Calculated properties

r²SCAN gives Al16Fe7Ti6 (Fm-3m, no. 225) a cell volume of 1667 Å³ and a number of atoms in the cell of 116. PBEsol predicts that FeMn (R-3m, no. 166) has a cell volume (hexagonal axes) of 60.64 Å³ and a number of formula units Z of 3. rev-vdW-DF2 predicts that Lu2O2S (P-3m1, no. 164) has a cell volume V of 77.10 Å³ and a number of formula units Z of 1. r²SCAN gives FeSb2 (Pnnm, no. 58) a volume of the unit cell (Z = 2) of 126.8 Å³ and a volume per atom of 21.13 Å³. r²SCAN+rVV10 predicts that Cs2TcO3F3 (P63mc) has a cell volume V of 340.2 Å³, a number of formula units Z of 2 and a volume per atom of 18.90 Å³. r²SCAN+U predicts that Na7Fe6O13 (R-3) has a volume of the conventional unit cell (hexagonal axes, 78 atoms) of 852.5 Å³. PET-OMAD-S (machine-learned potential) gives Ta2SiC (P63/mmc) a volume of the unit cell (Z = 2) of 108.4 Å³. r²SCAN+rVV10 predicts that Mg6N9NbSb2 (C2/m, no. 12) has a volume of the conventional unit cell of 759.6 Å³ and a number of atoms in the cell of 72. vdW-DF2 predicts that defect chalcopyrite Ga2S4Zn (I-4, no. 82) has a conventional cell volume (14 atoms) of 321.7 Å³. r²SCAN gives Au2Si (Fm-3m) a unit cell volume (12 atoms) of 214.3 Å³. r²SCAN+D3(BJ) gives C4N4O4Si (P2_1/c, no. 14) a cell volume of 718.2 Å³ and a number of formula units Z of 4. r²SCAN gives Ag2O3 (Fdd2, no. 43) a cell volume V of 500.4 Å³ and a number of formula units Z of 8.